{"compound": "fluorite-type RaF2", "method": "r2SCAN+U", "theoretical density [g/cc]": 6.72, "observed": "density 6.7 g/cm³ (cubic, 298 K)"}
{"compound": "Tb on AlGaSb2(001)", "method": "r²SCAN", "energy per unit interface area [J/m^2]": -2.68}
{"compound": "hexagonal Ca2NI", "space_group": "P6_3/mmc, #194", "system": "holes", "method": "HSE06 with spin–orbit coupling", "thermopower at 600 K for a doping level of 1e+18 cm⁻³ [uV/K]": 572, "thermopower at 600 K for a doping level of 1e+19 cm⁻³ [uV/K]": 377, "thermopower at 600 K for a doping level of 1e+20 cm⁻³ [uV/K]": 209, "thermopower at 600 K for a doping level of 1e+21 cm⁻³ [uV/K]": 129}
{"compound": "tetragonal La2Cu2Al", "space_group": "P4/mbm, #127", "method": "r²SCAN", "volume per atom [Å³/atom]": 23.2}
{"compound": "orthorhombic RbAg4Cl7", "space_group": "Immm, #71", "method": "HSE06", "calculated electronic band gap [eV]": 0.00}
{"compound": "hexagonal SmAgPb", "space_group": "P6_3mc, #186", "method": "r2SCAN with spin–orbit coupling", "remark": "The undoped crystal's own electrons and holes change the coefficient by 10 μV/K or more up to 10²⁰ per cm³ at 300 K, up to 10²⁰ at 600 K and up to 10²¹ at 900 K, and the second set's often at heavier doping and lower temperature too. Those values, of which some even have their sign reversed, hang on the overlap, and on giving electrons and holes the same relaxation time. r2SCAN can close a real gap. In the DFT code and without spin-orbit coupling, HSE06 gives these bands no gap", "thermopower of the undoped material at 300 K assuming DOS-proportional scattering [uV/K]": 19, "thermopower of the undoped material at 600 K assuming DOS-proportional scattering [uV/K]": 40, "thermopower of the undoped material at 900 K assuming DOS-proportional scattering [uV/K]": 36}
{"compound": "CuMnO2", "space_group": "C2/m", "method": "LDA", "G_iso [GPa]": 72.8, "aggregate Young's modulus [GPa]": 196, "aggregate Poisson's ratio": 0.347, "single-crystal elastic constant C11 [GPa]": 279, "single-crystal elastic constant C12 [GPa]": 111, "single-crystal elastic constant C13 [GPa]": 177}
{"compound": "tetragonal WOCl3", "space_group": "P4_2/mnm, #136", "method": "r2SCAN+U+rVV10", "convex hull distance ΔE_hull [meV per atom]": 0.0, "theoretical density [g/cc]": 4.59}
{"compound": "orthorhombic BaCu2Ga2Al", "space_group": "Cmcm, #63", "method": "r²SCAN", "C44 [GPa]": 63.9, "C55 [GPa]": 49.5, "C66 [GPa]": 47.5}
{"compound": "CaMnRuO6", "space_group": "P312", "method": "r2SCAN+U", "unscreened Drude plasma frequency ħω_p [eV]": 0.72, "minimum principal-axis bare plasma energy ħω_p,min [eV]": 0.59, "lowest volume plasmon energy E_p [eV]": 0.52, "transparency window width above the plasmon energy [eV]": 0.94, "solar absorptance α_s (opaque) [%]": 74, "luminous transmittance of a 10 nm thick film [%]": 51}
{"compound": "tetragonal AgZn2InS4", "space_group": "I-42m, #121", "system": "holes", "method": "r2SCAN with spin–orbit coupling", "thermopower at 600 K for a doping level of 1e+18 cm⁻³ [uV/K]": 706, "thermopower at 600 K for a doping level of 1e+19 cm⁻³ [uV/K]": 508, "thermopower at 600 K for a doping level of 1e+20 cm⁻³ [uV/K]": 315, "thermopower at 600 K for a doping level of 1e+21 cm⁻³ [uV/K]": 150}
{"compound": "monoclinic LiBa2GaO4", "space_group": "P2_1/m, #11", "method": "r²SCAN", "principal component of the electric field gradient at the lithium site [×10²¹ V/m²]": 0.40, "η_Q(Li)": 0.11, "Li quadrupolar coupling constant C_Q (absolute value) [MHz]": 0.386, "highest nuclear quadrupole resonance frequency of lithium [MHz]": 0.193, "principal component of the electric field gradient at the gallium site [×10²¹ V/m²]": -2.43, "η_Q(Ga)": 0.04}
{"compound": "RbK2PuI6", "space_group": "R3", "method": "r2SCAN+rVV10", "NN Pu–I separation [angstrom]": 3.11, "NN K–I separation [angstrom]": 3.43, "NN Rb–I separation [angstrom]": 3.52}
{"compound": "triclinic KCu2Cl4F", "space_group": "P-1, #2", "method": "r2SCAN+rVV10", "calculated minimum direct energy gap [eV]": 1.13}
{"compound": "Pt5ZnAl2", "space_group": "Cmmm", "method": "rMS-RPBEl", "density of states N(E) averaged over approximately E_F ± 0.2 eV [states/eV per atom]": 0.164}
{"compound": "hollandite-type KRu4O8", "method": "r²SCAN", "theoretical density [g/cc]": 6.17, "energy above the lowest-energy combination of other phases [meV per atom]": -5, "cohesive energy E_c [eV atom⁻¹]": 5.01, "DOS at E_F [per eV per atom]": 0.30}
{"compound": "tetragonal ordered CdGe0.5Si0.5As2", "space_group": "I-4, #82", "method": "perturbation theory (r2SCAN)", "electronic relative permittivity ε_el provided to AMSET": 12.6}
{"compound": "HfNb3S2", "space_group": "P4mm", "method": "MS2", "net spin moment [Bohr magnetons per atom]": 0.00}
{"compound": "3R-AgRhO2", "system": "neutral Ag vacancy (V_Ag), Ag-rich", "method": "r²SCAN", "unrelaxed formation energy E_f [eV]": 0.95, "change in net magnetisation [μB]": 1}
{"compound": "trigonal NaCaLaBr6", "space_group": "P3, #143", "method": "MACE-MPA-0 (machine-learned potential)", "bulk elastic modulus [GPa]": 31}
{"compound": "RuGa–H-terminated diamond (110) interface", "method": "r²SCAN", "energy per unit interface area [J/m^2]": 0.27}
{"compound": "hexagonal Zr3Pd2CuZn3", "space_group": "P-62m, #189", "method": "r²SCAN", "remark": "metallic, and in good metals electrons carry most of the heat", "bulk-to-shear modulus ratio": 2.93, "speed of sound (longitudinal) [km/s]": 4.93, "shear wave velocity [km/s]": 2.39, "average sound velocity [km/s]": 2.69, "Debye temperature θ_D [K]": 312, "minimum lattice thermal conductivity [W/mK]": 0.82}
{"compound": "rhombohedral AgMnTe3", "space_group": "R-3, #148", "method": "r2SCAN with spin–orbit coupling", "μ_orb of Mn (spins ∥ c) [μB]": 0.058, "orbital magnetic moment of silver with spins along the a axis [μB]": 0.005, "orbital magnetic moment of manganese with spins along the a axis [μB]": 0.053}
{"compound": "orthorhombic Mg6Co5Zn", "space_group": "Imma, #74", "system": "double counting: fixed, bands: pbesol, kelvin: 600", "method": "PBEsol+DMFT at 600 K with a fixed double counting", "DMFT magnetic-ion character of the band-edge states (lesser of the two edge values, 0 if there is no gap or a broad band defines it) [%]": 0.00}
{"compound": "tetragonal La2Ir3PtGa4", "space_group": "P-4m2, #115", "method": "r²SCAN", "ε″ (interband, 3 eV)": 14, "ε″ (interband, 5 eV)": 7.2}
{"compound": "TbRhO3", "space_group": "Pnma", "method": "r²SCAN", "Fröhlich α (holes)": 1.54, "polaron binding energy for holes [meV]": 70, "polaron-renormalized hole effective mass [mₑ]": 2.6, "average LO phonon energy [meV]": 44}
{"compound": "monoclinic YAg3Ga3", "space_group": "P2_1/m, #11", "method": "r²SCAN", "ρλ figure of merit along the worst transport axis [×10⁻¹⁶ Ω m²]": 31.8}
{"compound": "monoclinic Tl2Ti4O9", "space_group": "C2/m, #12", "method": "r2SCAN+rVV10", "formation energy from the elements [eV atom⁻¹]": -2.87}
{"compound": "monoclinic Mg2PdZn2", "space_group": "C2/c, #15", "method": "r²SCAN", "ε″ (interband, 0.5 eV)": 107, "ε″ (interband, 0.75 eV)": 54, "ε″ (interband, 1 eV)": 36, "ε″ (interband, 1.25 eV)": 25, "ε″ (interband, 1.5 eV)": 20, "ε″ (interband, 2 eV)": 11}
{"compound": "grossite (CaAl4O7)", "system": "(2 0 -1) facet, Al-terminated, with 2 O beneath, from the bulk band edges", "method": "HSE06", "surface ionization energy [eV]": 7.89}
{"compound": "Hf4Bi2SbP", "space_group": "P-3m1", "method": "r²SCAN", "principal component of the electric field gradient at the bismuth site [×10²¹ V/m²]": -6.92, "η_Q(Bi)": 0.00, "Bi quadrupolar coupling constant C_Q (absolute value) [MHz]": 70.6, "highest nuclear quadrupole resonance frequency of bismuth [MHz]": 11.8, "principal component of the electric field gradient at the antimony site [×10²¹ V/m²]": 2.66, "η_Q(Sb)": 0.00}
{"compound": "BaZnO2", "space_group": "P3121", "system": "holes", "method": "HSE06 with spin–orbit coupling", "maximum power factor per unit relaxation time (PF/τ) at 300 K [×10¹⁰ W/(m K² s)]": 13, "maximum power factor per unit relaxation time (PF/τ) at 600 K [×10¹⁰ W/(m K² s)]": 21, "maximum power factor per unit relaxation time (PF/τ) at 900 K [×10¹⁰ W/(m K² s)]": 23}